BeAl$_{2}$S$_{4}$ (No. 82), temperature: 600, bands: hse06, carriers: holes, doping: 19 by perturbation theory (r2SCAN) => high-frequency dielectric constant used as input to AMSET 4.7
NaSrHgBi (No. 216), -1.5% biaxial strain parallel to (001) by HSE => theoretical density 7.100 g/cm³, mean nearest-neighbor separation 3.406 Å, shortest Hg–neighbor distance in the first coordination shell 3.406 Å, maximum distance from Hg to its first-shell neighbors 3.406 Å, (001) out-of-plane strain 0.824 %
Y$_{2}$Ni$_{2}$Zn (No. 71) by DFT-LDA => electronic DOS in a window of about ±0.2 eV centered on the Fermi energy 0.662 states/eV per atom
Ti$_{5}$MnRu$_{4}$ (No. 123) by r²SCAN => average volume per atom 14.2 Å³/atom
Sc$_{2}$Ga$_{2}$Te (No. 166) by r²SCAN => interband part of Im ε(ω) at a photon energy of 0.5 eV 25, interband part of Im ε(ω) at a photon energy of 0.75 eV 26, interband part of Im ε(ω) at a photon energy of 1 eV 20, interband part of Im ε(ω) at a photon energy of 1.25 eV 17, interband part of Im ε(ω) at a photon energy of 1.5 eV 17, interband part of Im ε(ω) at a photon energy of 2 eV 20
Mg3W2Al18 (Fd-3m), (110) surface, ending in Al (out of Mg2WAl4) over 3 Al by r²SCAN => WF 4.75 eV
AgCu$_{2}$O$_{2}$(SO$_{4}$)$_{2}$ (No. 12) by r²SCAN => principal component of the electric field gradient at the sulfur site -3.67 ×10²¹ V/m², EFG asymmetry parameter η at the S site 0.83, unsigned quadrupole coupling constant (QCC) of S 6.16 MHz, highest zero-field quadrupole resonance frequency of the S nuclei 3.41 MHz
nickel tantalate (No. 136) by r2SCAN+U => m$_{e}$* in the ab plane 3.8 mₑ, electron effective mass along c 1.1 mₑ
ZrNi$_{2}$ZnAl$_{4}$ (No. 139) by r²SCAN => interband part of Im ε(ω) at a photon energy of 0.5 eV 44, interband part of Im ε(ω) at a photon energy of 0.75 eV 40, interband part of Im ε(ω) at a photon energy of 1 eV 24, interband part of Im ε(ω) at a photon energy of 1.25 eV 20, interband part of Im ε(ω) at a photon energy of 1.5 eV 16, interband part of Im ε(ω) at a photon energy of 2 eV 15
Ta$_{2}$Se (No. 12) by r²SCAN => second-order elastic constant C$_{46}$ -5.2 GPa
Mg$_{6}$Ti$_{2}$NbPb$_{3}$ (No. 12) by MACE-MPA-0 (machine-learned potential) => lowest optical-branch frequency at the BZ center (negative for an imaginary mode) 58.27 cm-1
MgZnSeS (P1), +2.4% biaxial strain in the (001) plane by r²SCAN => maximum distance from S to its first-shell neighbors 2.533 Å, (001) out-of-plane strain -2.063 %
P4/nmm ZrSiSe(001) on F-43m CdS(100) by r2SCAN+rVV10 => minimum interfacial distance 2.99 Å, interfacial dipole energy -0.43 eV
CsCdBi (P4/nmm) by r²SCAN => lowest optical-branch frequency at the BZ center (negative for an imaginary mode) 12.82 cm-1
B11 TiAu (P4/nmm) by r²SCAN => room-temperature resistivity 16.1 μΩ cm
amorphous 78SiO$_{2}$–18.9Al$_{2}$O$_{3}$–3Sc$_{2}$O$_{3}$ (mol%) by a learned potential => mass per unit volume 2.414 g/cm³, number density 71.047 atoms/nm³, coordination number averaged over all cations 4.135
TiIrS$_{4}$ (No. 10) by r2SCAN+rVV10 (remark: metallic, and in good metals electrons carry most of the heat) => B/G 1.78, longitudinal sound velocity 3.88 km s⁻¹, transverse elastic wave velocity v$_{t}$ 2.20 km s⁻¹, mean sound speed 2.45 km s⁻¹, Debye temperature θ$_{D}$ 277 K, minimum phonon thermal conductivity 0.67 W/m-K
monoclinic Cu$_{2}$SiS$_{3}$, N at the S position (N$_\text{S}$), 4a site (0.39, 0.08, 0.14), most favorable growth conditions for the defect by r2SCAN with HSE06 band edges => E$_{form}$ (E$_{F}$ at midgap) 1.29 eV
LiNp4O12 (P-1) by r²SCAN => ΔE$_{hull}$ 29 meV/atom, cohesive energy (E$_{coh}$) 6.10 eV per atom, theoretical density 7.27 g/cm³, E$_{form}$ (SOC) -3.019 eV per atom
Föppl-structure dilithium peroxide by r²SCAN => second-order elastic constant C$_{11}$ 181 GPa, second-order elastic constant C$_{12}$ 60.0 GPa, second-order elastic constant C$_{13}$ 13.4 GPa, second-order elastic constant C$_{33}$ 196 GPa, second-order elastic constant C$_{44}$ 41.4 GPa
4H-carborundum, Mg–Sc complex (Mg$_\text{Si}$–Sc$_\text{Si}$) by HSE => (−2/−3) CTL above the VBM 1.80 eV, (−2/−3) CTL below the CBM 1.34 eV
Sb2Te3 (C2/m), Dy on Sb's site, site 4i at 0.24 0 0.68, in the growth that favours it most by r2SCAN+rVV10 with HSE06 band edges => E$_{form}$ (E$_{F}$ at midgap) 0.20 eV
PdAuPb$_{4}$ (No. 125), spin-orbit: if heavy by Eliashberg theory (on r2SCAN's linear response, with PBEsol's spin-orbit correction) => r2SCAN superconducting transition temperature from isotropic Eliashberg theory including any spin-orbit correction 3.0 K, anisotropic Eliashberg T$_{c}$ (r2SCAN, with any spin-orbit correction) 3.0 K, EPC constant λ (r2SCAN, SOC-corrected where applicable) 0.94, Allen-Dynes logarithmic average frequency ω$_{ln}$ (r2SCAN, any SOC correction included) 5.1 meV, Sommerfeld constant from r2SCAN with any spin-orbit coupling correction included 10.86 mJ/(mol K²), intrinsic London penetration depth from r²SCAN, with any correction for spin-orbit coupling 67 nm
YMgAlS$_{4}$ (No. 74), calculated at 300 K by r²SCAN => 50% quantile of the κ$_{L}$-weighted phonon frequency distribution 50 cm-1, 90% quantile of the κ$_{L}$-weighted phonon frequency distribution 143 cm-1